Simulation summary

PtCoO$_2$ delafossite, [1-100]–[11-20] shear strain: +1.5% by r2SCAN => electron-phonon coupling constant λ 0.066, electron mean free path λ (300 K) 65.46 nm
TaW2MoP4 (space group C2) by r2SCAN => electron-phonon coupling constant λ 0.383, electron mean free path λ (300 K) 6.266 nm